| formula | space group | system | functional | remark | Seebeck coefficient at 900 K (doping 1e+18 per cm³) [μV/K] | Seebeck coefficient at 900 K (doping 1e+19 per cm³) [μV/K] | Seebeck coefficient at 900 K (doping 1e+20 per cm³) [μV/K] | Seebeck coefficient at 900 K (doping 1e+21 per cm³) [μV/K] |
|---|---|---|---|---|---|---|---|---|
| LaBi | Fm-3m | holes | HSE06 with spin–orbit coupling | - | -21 | -21 | -17 | 39 |
| yttrium scandate | P6₃cm | n-type carriers | r2SCAN with spin–orbit coupling | - | -735 | -536 | -338 | -143 |
| Ca₂ZrO₄ | Pbam | n-type carriers | r2SCAN with spin–orbit coupling | - | -683 | -485 | -291 | -123 |
| MgB₂C₂ | Pnnm | n-type carriers | r2SCAN with spin–orbit coupling | - | -745 | -547 | -352 | -178 |
| yttrium tetraboride | P4/mbm | n-type carriers | HSE06 with spin–orbit coupling | - | 3 | 3 | 2 | -8 |
| Al₂Si₄O₁₀(O₂) | P1̄ | hole carriers | r2SCAN with spin–orbit coupling | The holes are so heavy that they may hop rather than move in bands, which the calculation assumes | 785 | 586 | 387 | 180 |
| Ag3AsS4 | P-43n | electrons | r2SCAN with spin–orbit coupling | The undoped crystal's own electrons and holes change the coefficient by 10 μV/K or more up to 10¹⁸ per cm³ at 900 K, and the second set's often at heavier doping and lower temperature too. Those values hang on the gap, and on giving electrons and holes the same relaxation time. r2SCAN usually makes a gap too narrow. HSE06 gives these bands a gap of 1.38 eV | -283 | -276 | -145 | -104 |
| 2H-copper gallium oxide | P6₃/mmc | hole carriers | r2SCAN with spin–orbit coupling | The undoped crystal's own electrons and holes change the coefficient by 10 μV/K or more up to 10¹⁸ per cm³ at 900 K, and the second set's often at heavier doping and lower temperature too. Those values hang on the gap, and on giving electrons and holes the same relaxation time. r2SCAN usually makes a gap too narrow. HSE06 gives these bands a gap of 2.44 eV | 797 | 693 | 496 | 295 |
| Ca₂TiO₄ | I4/mmm | n-type carriers | r2SCAN with spin–orbit coupling | - | -641 | -443 | -245 | -65 |
| tetraarsenic triselenide | R3̄m | hole carriers | r2SCAN with spin–orbit coupling | The undoped crystal's own electrons and holes change the coefficient by 10 μV/K or more up to 10¹⁹ per cm³ at 300 K, up to 10²⁰ at 600 K and up to 10²⁰ at 900 K, and the second set's often at heavier doping and lower temperature too. Those values, of which some even have their sign reversed, hang on the gap, and on giving electrons and holes the same relaxation time. r2SCAN usually makes a gap too narrow. HSE06 gives these bands a gap of 0.14 eV | -46 | -35 | 48 | 38 |
| SnIrS | P21/c | holes | HSE06 with spin–orbit coupling | - | 281 | 364 | 193 | 84 |
| K₂Mg₅Sn₃ | I4/mmm | n-type carriers | r2SCAN with spin–orbit coupling | The undoped crystal's own electrons and holes change the coefficient by 10 μV/K or more up to 10²⁰ per cm³ at 300 K, up to 10²¹ at 600 K and up to 10²¹ at 900 K, and the second set's often at heavier doping and lower temperature too. Those values hang on the overlap, and on giving electrons and holes the same relaxation time. r2SCAN can close a real gap. HSE06 gives these bands no gap | -46 | -47 | -54 | -86 |